First-principles data

Task: estimate the revTPSS result for CdSiP2 [I-42d, No. 122].
Answer: ΔE_f -0.17 eV atom⁻¹
In experiments on CdSiP2 (I-42d), the formation enthalpy is -108.8 kJ/mol.

Q: What does TM give for HfNiZn2 [F-43m, No. 216]?
A: The average DOS within approximately ±0.2 eV of the Fermi level is 0.415 states/eV per atom and the mean carrier speed at the Fermi energy is 3.898 10⁵ m/s.

Q: What does r2SCAN+rVV10 give for Na3RuBr7 [Cm, No. 8]?
A: The per-atom electron population of the occupied Ru(4d) states is 6.5, the barycentre of the filled part of the Ru 4d band referenced to the valence band edge E_v is -3.15 eV, the per-atom electron population of the occupied Br(4p) states is 5.4 and the barycentre of the filled part of the Br 4p band referenced to the valence band edge E_v is -2.06 eV.

Q: What does DFT (PBEsol) give for Cs4RbKP2 [P-62m, No. 189] (remark: doubtful: the gap is so narrow that the bands may be crossed or inverted)?
A: The calculated band gap is 0.12 eV.

Task: estimate the MVS result for a two-dimensional (2D) nanosheet of beta-As2Te3 [R-3m, No. 166] (thickness of 2 layers).
Answer: conduction band minimum below the vacuum level 4.09 eV

Task: estimate the r2SCAN shifted to the HSE06 gap result for CaEu2B10O19 [C2].
Answer: refractive index at 589 nm in a direction 28° from the a axis 1.77, refractive index for 589 nm light polarised parallel to the b-axis 1.82 and n (λ = 589 nm, E at 29° to c) 2.07

Q: What does DFT (r2SCAN) give for orthorhombic PrGaO3?
A: The mean on-site interatomic force constant (IFC) for Pr is 208 N/m, the mean on-site interatomic force constant (IFC) for Ga is 276 N/m and the mean on-site interatomic force constant (IFC) for O is 182 N/m.

Task: estimate the hybrid DFT (HSE06) result for a vacant tellurium site in Ta2O3(TeO3)2 [P2_1/c, No. 14] (Wyckoff position 4e at (0.13, 0.64, 0.82)).
Answer: (2+/+) level relative to the valence band maximum 0.69 eV, (2+/+) level's depth below the conduction band minimum 3.98 eV, (+/0) level relative to the valence band maximum 1.58 eV, (+/0) level's depth below the conduction band minimum 3.09 eV, (0/4-) level relative to the valence band maximum 2.38 eV and (0/4-) level's depth below the conduction band minimum 2.30 eV